According to r²SCAN (on a learned potential's structures, which DFT didn't relax again where its forces were small, with any size correction from that potential's own relaxations), CaTiSiO5 (C2/c) (remark: here with no correction for the supercell's size) has a lowest energy barrier for long-range migration of interstitial Cu of 0.929 eV.
According to r²SCAN+U (on a learned potential's structures, which DFT didn't relax again where its forces were small, with any size correction from that potential's own relaxations), Ba2CoMoO6 (Fm-3m) (remark: here with no correction for the supercell's size) has a lowest energy barrier for long-range migration of interstitial Cu of 0.149 eV.